Formula  Symmetry  Theory  Remark  Result
Ge$_{2}$N$_{2}$O  I4/mmm  SevenNet-l3i5 (machine-learned potential)  -  cell volume V (10 atoms) 135.6 Å³
Mn$_{2}$Co$_{4}$GeSi  Amm2  r2SCAN meta-GGA  -  conventional cell volume 180.3 Å³; number of formula units Z 2; volume per atom 11.27 Å³
ordered HgSe$_{0.2}$Te$_{0.8}$  I$\bar{4}$  r2SCAN meta-GGA  -  unit cell volume (20 atoms) 686.3 Å³; volume per atom 34.31 Å³
tetragonal Ta$_{5}$Si$_{3}$  -  r2SCAN meta-GGA  -  unit cell volume 505.3 Å³; number of formula units Z 4; volume per atom 15.79 Å³
Y$_{12}$Co$_{35}$AlB$_{24}$  Cmmm  r2SCAN meta-GGA  -  volume of the conventional unit cell 1560 Å³; number of formula units Z 2
TlCuMg$_{17}$Cd$_{5}$S$_{24}$  P1  r2SCANh  -  unit cell volume 1108 Å³; number of formula units Z 1
CaLu$_{4}$Hf$_{3}$N$_{8}$  R$\bar{3}$m  r2SCAN meta-GGA  -  conventional cell volume (hexagonal axes) 604.8 Å³; number of atoms in the cell 48
PbSrPBr  R3m  DFT (PBEsol)  -  volume of the conventional unit cell (hexagonal axes, 12 atoms) 362.6 Å³
CsAuTe  Pmma  HSE06+D3  -  cell volume V (6 atoms) 222.6 Å³
Mn$_{3}$Zn$_{2}$Ge$_{5}$  Amm2  r2SCAN meta-GGA  -  unit cell volume 2784 Å³; number of atoms in the cell 160; volume per atom 17.40 Å³
La$_{4}$CoNi  Pmc2$_{1}$  r2SCAN meta-GGA  -  cell volume (12 atoms) 322.2 Å³; volume per atom 26.85 Å³
Ga$_{2}$PSb  P$\bar{4}$m2  DFT-LDA  -  volume of the conventional unit cell 94.09 Å³; number of formula units Z 1
CdI2-type NiO$_{2}$  -  r2SCAN+U+rVV10  -  unit cell volume 28.89 Å³; number of atoms in the cell 3
Pd$_{5}$AuCu$_{8}$  Amm2  DFT (PBEsol)  doubtful: it relaxed to a cell whose proportions differ from the given one's by over 8%  volume of the unit cell 361.7 Å³; number of formula units Z 2
Pt$_{2}$AuZn$_{2}$  P4/mbm  r2SCAN meta-GGA  -  conventional cell volume (Z = 2) 154.6 Å³
Si$_{3}$GeO$_{8}$  Immm  SevenNet-l3i5 (machine-learned potential)  -  volume of the unit cell 201.6 Å³; number of formula units Z 2